{"compound": "BiZn2Pd9", "space_group": "P4/mmm", "method": "r2SCAN", "interband part of Im ε(ω) at a photon energy of 3 eV": 12, "interband part of Im ε(ω) at a photon energy of 5 eV": 5.3}
{"compound": "Zn2AuBaP", "space_group": "I4mm", "method": "r2SCAN", "interband part of Im ε(ω) at a photon energy of 3 eV": 15, "interband part of Im ε(ω) at a photon energy of 5 eV": 6.4}
{"compound": "La2Ba3Ge3O12", "space_group": "Ia-3d", "system": "temperature: 300", "method": "Boltzmann equation in PET-MAD, on a structure that the potential relaxed and DFT didn't", "mean lattice thermal conductivity κ_L at room temperature (BTE, machine learning potential) [W/m·K]": 2.16, "highest principal lattice thermal conductivity at room temperature from the Peierls–Boltzmann equation with a machine-learned force field [W/m·K]": 2.16, "lattice thermal conductivity along the least conductive direction at room temperature (BTE, machine-learned potential) [W/m·K]": 2.16, "lattice thermal conductivity anisotropy ratio κ_max/κ_min at room temperature (BTE, machine-learned potential)": 1.00, "average isotopically pure lattice thermal conductivity at room temperature (BTE, machine-learning potential) [W/m·K]": 2.16, "average fractional linewidth Γ/ω at room temperature from the phonon BTE with an ML potential [%]": 2.27}
{"compound": "ordered Y3CTe0.5S1.5", "space_group": "C2/m", "method": "r2SCAN", "shear modulus μ [GPa]": 58.3, "E-modulus [GPa]": 143, "Poisson's ratio (μ)": 0.23, "mass per unit volume [g/cm3]": 5.09, "incompressibility K [GPa]": 88.7, "universal elastic anisotropy (A_U)": 0.27}
{"compound": "MgCoO2", "space_group": "P21/m", "method": "r²SCAN+U", "bulk modulus B [GPa]": 179}
{"compound": "CaTe2F10", "space_group": "C2/c", "system": "positive charge carriers (holes)", "method": "r²SCAN with spin–orbit coupling", "remark": "The holes are so heavy that they may hop rather than move in bands, which the calculation assumes", "(S²σ/τ)_max at room temperature [×10¹⁰ W/(m K² s)]": 7.0, "(S²σ/τ)_max at T = 600 K [×10¹⁰ W/(m K² s)]": 14, "(S²σ/τ)_max at T = 900 K [×10¹⁰ W/(m K² s)]": 18}
{"compound": "C4N4S3", "space_group": "Pbcn", "method": "the study of doping limits (r²SCAN+rVV10, against HSE06's band edges)", "n-type pinning energy below the CBM [eV]": 1.20, "p-type doping limit above the VBM [eV]": 0.66}
{"compound": "CuSe2", "space_group": "Pa-3", "method": "r2SCAN", "superconducting gap variation across the Fermi surface (r2SCAN, SOC-corrected where applicable) [%]": 28, "London magnetic penetration depth of the defect-free crystal (r2SCAN plus any SOC correction) [nm]": 66, "clean-limit coherence length (r2SCAN, with any SOC correction) [nm]": 178, "product λ⟨ω²⟩ of EPC constant and mean square phonon frequency in r2SCAN, with any SOC correction [meV²]": 120, "ω_ln [meV]": 11.4}
{"compound": "Sn2AgCa3", "space_group": "P4/mmm", "method": "HSE06", "volume per atom [Å^3/atom]": 27.4}
{"compound": "Ti3MgCe4O12", "space_group": "P-1", "method": "HSE06", "computed VBM–CBM gap [eV]": 1.45}
{"compound": "C4H8CdO6", "space_group": "P21/c", "method": "r²SCAN+rVV10", "B/G": 2.03, "longitudinal wave speed c_L [km/s]": 3.96, "shear wave velocity [km/s]": 2.16, "Debye velocity [km/s]": 2.41, "Debye temperature [K]": 347, "κ_ph,min [W/m·K]": 1.1}
{"compound": "PdK3HS2O6Cl2", "space_group": "Cmc21", "method": "r2SCAN", "magnitude of e²qQ/h at the S site [MHz]": 14.8, "highest S NQR frequency [MHz]": 7.64, "Cl-site V_zz [×10²¹ V/m²]": 12.9, "EFG asymmetry (Cl)": 0.23, "magnitude of e²qQ/h at the Cl site [MHz]": 25.5, "highest Cl NQR frequency [MHz]": 12.9}
{"compound": "Zn2CuP2O8", "space_group": "P-1", "method": "r2SCAN", "lattice parameter a [Å]": 4.861, "b-axis lattice constant [Å]": 5.207, "unit cell dimension c [Å]": 6.483}
{"compound": "β-Al0.75In0.5Ga0.75O3/β-Ga2O3 interface grown on β-Al0.5Ga1.5O3(010)", "method": "a dielectric-dependent hybrid with spin–orbit coupling", "remark": "this method failed a lab check: barrier for holes", "VBO (first layer relative to the second layer) [eV]": 0.119}
{"compound": "CuSrSb", "space_group": "P63/mmc", "system": "C_Sb, optimal growth conditions for forming the defect", "method": "r²SCAN+rVV10 with HSE06 band edges", "formation energy at the VBM for charge state 0 [eV]": 3.07, "formation energy at the VBM for charge state -1 [eV]": 3.08}
{"compound": "MnZrGe", "space_group": "Pnma", "system": "(010) surface plane, slab thickness = 3.7 Å", "method": "SCAN+rVV10", "density of states within about 0.2 eV of the Fermi energy [states/eV per atom]": 0.629, "spin polarization around the Fermi energy [%]": -43.99, "highest spin magnetic moment among all atomic sites [μB]": 3.762}
{"compound": "amorphous Sb29Ge8Se53Te10", "method": "r²SCAN with HSE06's shift", "remark": "a learned potential made the glass; this method failed a lab check: Tauc gap, between like materials", "computed band gap energy by the Tauc method [eV]": 1.34}
{"compound": "P42/mnm GeO2(100)/C2/m Ga2O3(100) interface, lattice match 2", "method": "r²SCAN+rVV10", "work of separation W_sep [J/m²]": 0.711, "d_min (film–substrate) [Å]": 1.84, "interfacial dipole shift [eV]": 1.32}
{"compound": "MgGa", "space_group": "P4/mmm", "method": "r2SCAN", "orbital-resolved DOS at E_F for Ga 4s (eV⁻¹ per Ga atom)": 0.079, "orbital-resolved DOS at E_F for Ga 4p (eV⁻¹ per Ga atom)": 0.40}
{"compound": "amorphous TiTaAlOx (Ti:Ta:Al = 53:30:17)", "method": "r²SCAN+rVV10", "remark": "a learned potential made the glass; this method failed its lab check; its conductivities tend to be low", "Allen-Feldman thermal conductivity at 600 K [W/m·K]": 1.09}
{"compound": "monoclinic ZrO2", "space_group": "P21/c", "system": "Cl on O's site next to Ta on Zr's site", "method": "r2SCAN", "E_bind (Cl_O^+1 + Ta_Zr^+1 ⇌ (Cl_O–Ta_Zr)^+2, energy cost of separating the pair) [eV]": -0.27, "E_bind (Cl_O^+1 + Ta_Zr^0 ⇌ (Cl_O–Ta_Zr)^+1, energy cost of separating the pair) [eV]": 0.20, "E_bind (Cl_O^0 + Ta_Zr^0 ⇌ (Cl_O–Ta_Zr)^0, energy cost of separating the pair) [eV]": 0.47}
{"compound": "Rb2LiCuCl4", "space_group": "Fddd", "method": "HSE06", "computed VBM–CBM gap [eV]": 4.27}
{"compound": "NiMgP4O12", "space_group": "C2/c", "method": "r²SCAN+U", "maximum spin moment within an atomic sphere [μB]": 1.74, "average spin splitting in the highest 1 eV of occupied states [eV]": 0.020, "average spin splitting within 1 eV above the conduction band minimum [eV]": 0.005, "energy by which the best altermagnetic configuration is favored over the best non-altermagnetic one [meV per magnetic atom]": 0.0}
{"compound": "ZnCuYAs2", "space_group": "P3m1", "system": "positive charge carriers (holes)", "method": "r²SCAN with spin–orbit coupling", "remark": "The undoped crystal's own electrons and holes change the coefficient by 10 μV/K or more up to 10¹⁸ per cm³ at 300 K, up to 10¹⁹ at 600 K and up to 10²⁰ at 900 K, and the second set's often at heavier doping and lower temperature too. Those values hang on the gap, and on giving electrons and holes the same relaxation time. r2SCAN usually makes a gap too narrow. HSE06 gives these bands a gap of 0.37 eV", "absolute Seebeck coefficient S(T = 600 K) at doping level N = 1e+18 cm⁻³ [uV/K]": 23, "absolute Seebeck coefficient S(T = 600 K) at doping level N = 1e+19 cm⁻³ [uV/K]": 124, "absolute Seebeck coefficient S(T = 600 K) at doping level N = 1e+20 cm⁻³ [uV/K]": 131}
{"compound": "Mg2TaN3", "space_group": "C2/m", "method": "r2SCAN", "elastic modulus c11 [GPa]": 453, "elastic modulus c12 [GPa]": 106, "elastic modulus c13 [GPa]": 65.7, "elastic modulus c22 [GPa]": 457, "elastic modulus c23 [GPa]": 65.5, "elastic modulus c33 [GPa]": 419}
{"compound": "TiFeNaO4", "space_group": "Pmc21", "method": "r²SCAN+U", "mean Bader charge on sodium atoms [e]": 0.88, "mean Bader charge on iron atoms [e]": 1.92, "mean Bader charge on titanium atoms [e]": 2.37, "mean Bader charge on oxygen atoms [e]": -1.29}
{"compound": "Al2PdZr2", "space_group": "P4/mbm", "method": "N12", "computed VBM–CBM gap [eV]": 0.00}
{"compound": "CaFe4O6", "space_group": "Cmcm", "method": "r²SCAN with spin–orbit coupling", "magnetocrystalline anisotropy coefficient [MJ/m³]": 0.59, "magnetic anisotropy energy (MAE) [meV per magnetic atom]": 0.11}
{"compound": "InHgAc2", "space_group": "Pmma", "method": "r2SCAN", "bulk modulus B [GPa]": 44}
{"compound": "La2Be2O5", "space_group": "C2/c", "system": "electrons", "method": "r²SCAN with spin–orbit coupling", "(S²σ/τ)_max at room temperature [×10¹⁰ W/(m K² s)]": 13, "(S²σ/τ)_max at T = 600 K [×10¹⁰ W/(m K² s)]": 20, "(S²σ/τ)_max at T = 900 K [×10¹⁰ W/(m K² s)]": 20}
{"compound": "WZn2SrN4", "space_group": "I-42m", "method": "r2SCAN", "elastic modulus c11 [GPa]": 239, "elastic modulus c12 [GPa]": 108, "elastic modulus c13 [GPa]": 99.4, "elastic modulus c33 [GPa]": 104, "elastic modulus c44 [GPa]": 60.7, "elastic modulus c66 [GPa]": 53.6}
{"compound": "In2SrO4", "space_group": "Pnma", "system": "O_i, optimal growth conditions for forming the defect", "method": "r²SCAN with HSE06 band edges", "remark": "further charges may be stable", "defect formation energy E^f for a mid-gap Fermi level [eV]": 2.71}